First-principles data

Formula & Symmetry & Case & Theory & Remark & Result \\
\hline
strontium indium tantalum oxide (Sr$_2$InTaO$_6$) & P2$_1$/c & at 300 kelvin & r²SCAN & - & lattice component of thermal conductivity (κ$_l$) 4.1 W/mK; lattice thermal conductivity κ$_{pure}$ of isotopically pure material 4.1 W/mK; lattice thermal conductivity at a grain size of 100 nm 3.0 W/mK; lattice thermal diffusivity 1.6 mm²/s; C$_V$ per unit volume 2.51 MJ/(m³ K); heat-capacity-weighted anharmonic phonon linewidth as a percentage of frequency 2.8 \\
LuAG (LuAG) & - & - & r²SCAN & - & E$_f$ -3.56 eV per atom \\
AgCuF3 & Pbam & - & r²SCAN+U & - & E_above_hull 5 meV/atom; ρ 6.08 g/cc \\
K$_3$S$_2$SbSe$_2$ & Fmm2 & - & r²SCAN & - & relative permittivity ε$_r$ (electronic contribution, averaged over directions) 3.906; directionally averaged long-wavelength refractive index 1.976 \\
cesium tungsten fluoride (CsWF$_6$) & C2/c & - & HSE & - & max. abs. magnetic moment per W atom (within atomic spheres) 0.44 μB \\
hexagonal InN(11-20) with a tetragonal Sn(100) overlayer & - & - & r²SCAN+rVV10 & - & shortest nearest-neighbor distance across the interface 2.18 Å; dipole potential step across the interface -0.54 eV \\
Ag$_2$GeHgSeTe$_3$ & Cm & holes & r²SCAN+SOC & The undoped crystal's own electrons and holes change the coefficient by 10 μV/K or more up to 10¹⁸ per cm³ at 300 K, up to 10¹⁹ at 600 K and up to 10²⁰ at 900 K, and the second set's often at heavier doping and lower temperature too. Those values, of which some even have their sign reversed, hang on the gap, and on giving electrons and holes the same relaxation time. r2SCAN usually makes a gap too narrow. HSE06 gives these bands a gap of 0.38 eV & peak relaxation-time-normalized power factor at 300 K with S at least 100 μV K⁻¹ in absolute value 3.1 ×10¹⁰ W/(m K² s); peak relaxation-time-normalized power factor at 600 K with S at least 100 μV K⁻¹ in absolute value 24 ×10¹⁰ W/(m K² s) \\
potassium molybdenum oxide (K$_3$MoO$_4$) & I-43m & - & GGA-PBEsol & - & atomic volume 18.1 Å³ per atom \\